Compound; Method; Remark; Calculated insulator band gap [eV]
a-Al0.8Ge0.2O1.6/GaN gate stack; dielectric-dependent PBE0; a learned potential made the glass; 6.80
amorphous Zr0.8Ge0.2O2 on 4H-SiC; dielectric-dependent PBE0; a learned potential made the glass; 5.845